Computed values

When SrCu2O3 (Pmmn) (-2% uniaxial strain along [001]) is calculated with PET-OMat-S (machine-learned potential), the volume is 13.4 Å³/atom.

When HfSn2O6 (P-31m) (+1.2% uniaxial strain along [0001]) is calculated with LC-ωPBE, the lowest optical phonon at the zone centre (negative if imaginary) is 110.9 cm⁻¹.

We ran r2SCAN+rVV10 on scandium trialuminide (111) in contact with C-terminated tungsten carbide-type tungsten carbide (0001) (remark: this method failed its lab check) and found that its work of separation is 6.58 J/m², its work of adhesion (at most twice the metal's surface energy) is 3.00 J/m² and its contact angle is 0 degrees.

We ran r2SCAN meta-GGA on Y3RuIr2 (P-3m1) and found that its field gradient Vzz (Ru) is -0.06 ×10²¹ V/m², its field gradient's asymmetry (Ru) is 0.00, its quadrupole coupling size (Ru) is 0.675 MHz and its highest NQR line (Ru) is 0.203 MHz.

We ran HSE03 on Mo<sub>3</sub>Ta (Immm) and found that its density of states within about 0.2 eV of the Fermi level is 0.376 states/eV per atom.

We ran r2SCAN+rVV10 on SbSeI (Pnma) (at 600 K) and found that its lattice thermal conductivity (b) is 1.4 W/(m K).

When InCaBr<sub>3</sub> (Cmcm) is calculated with HSE06 hybrid DFT, the electronic permittivity is 3.93, the refractive index is 1.98, the birefringence is 0.015, the reflectance below the gap is 0.109 and the electronic polarisability is 18.7 Å³ per formula unit.

When SnRu<sub>3</sub>Sc<sub>2</sub> (P-3m1) is calculated with r2SCAN meta-GGA, the density of states within about 0.2 eV of the Fermi level is 0.684 states/eV per atom.